At the vdW-DF-cx level, HNiTe₂ in Pmn2₁ (remark: doubtful: it includes the strain energy of another functional's geometry) shows a ΔEf of 0.07 eV atom⁻¹.